First-principles data

KCrP2S7 (space group C2), at 300 K; r²SCAN; κ_lat (a axis) 1.3 W m-1 K-1; phonon thermal conductivity along b 0.67 W m-1 K-1; κ_L,c 0.29 W m-1 K-1
O4S3Sc4 (space group Amm2); HSE06; D_calc 3.642 g cm⁻³; average nearest-neighbour interatomic distance 2.138 Å; a-axis lattice constant 7.810 Å; unit-cell parameter b 3.508 Å; lattice parameter c 11.32 Å; Sc–neighbour distance averaged over the 4 closest atoms 2.096 Å
ClCoO2Ra (space group Cmcm); r²SCAN+U; magnitude of the Co spin magnetic moment with spin-orbit coupling 1.73 μ_B
dicalcium ruthenate (Ca2RuO4) (space group P21/c); r²SCAN; rms atomic displacement of calcium per Cartesian direction at 298 K 0.097 Å; rms atomic displacement of ruthenium per Cartesian direction at 298 K 0.061 Å; rms atomic displacement of oxygen per Cartesian direction at 298 K 0.094 Å
MnNaSb (space group P4/nmm); r²SCAN and HSE06; vibrational frequency with the highest IR intensity 178 cm⁻¹; integrated intensity of the strongest infrared absorption band 168 km/mol; total infrared absorption intensity 386 km/mol; highest longitudinal-optic (LO) polar mode frequency 214 cm⁻¹
2H-MoS2 (space group P63/mmc), interstitial Ru; HSE06; charge-state transition level (-1/0) referenced to the VBM 0.88 eV; charge-state transition level (-1/0) under the CBM 0.57 eV; charge-state transition level (-2/-1) referenced to the VBM 1.33 eV; charge-state transition level (-2/-1) under the CBM 0.12 eV
AlPO4 (space group P-1); r²SCAN; electron effective mass along the a axis 0.59 m0; electron effective mass along a direction 4° from [01−1] 0.69 m0; electron effective mass along a direction 6° from [011] 0.77 m0
CsF5MgRb2 (space group Immm); r²SCAN; E_hull 12 meV/atom; crystal binding energy relative to isolated atoms 4.16 eV/atom; D_calc 4.20 g cm⁻³